Simulation summary

We ran r²SCAN + spin-orbit coupling on CICl₂F₃ in Cmce and found that its VB spin splitting is 0.00 meV, its valence-band linear Rashba/Dresselhaus spin-splitting coefficient is 0.00 eV Å, its magnitude of the conduction-band spin splitting is 0.00 meV and its conduction-band spin-splitting constant α is 0.00 eV Å.

We ran r²SCAN + spin-orbit coupling on RbKCO₃ in C2/c and found that its VB spin splitting is 0.00 meV, its valence-band linear Rashba/Dresselhaus spin-splitting coefficient is 0.00 eV Å, its magnitude of the conduction-band spin splitting is 0.00 meV and its conduction-band spin-splitting constant α is 0.00 eV Å.

When SnF3 in C2/c is calculated with r²SCAN + spin-orbit coupling, the VB spin splitting is 0.00 meV, the valence-band linear Rashba/Dresselhaus spin-splitting coefficient is 0.00 eV Å, the magnitude of the conduction-band spin splitting is 0.00 meV and the conduction-band spin-splitting constant α is 0.00 eV Å.

When C₁₈H₁₅ClN₂O₂ in P-1 is calculated with r²SCAN + spin-orbit coupling, the VB spin splitting is 0.00 meV, the valence-band linear Rashba/Dresselhaus spin-splitting coefficient is 0.00 eV Å, the magnitude of the conduction-band spin splitting is 0.00 meV and the conduction-band spin-splitting constant α is 0.00 eV Å.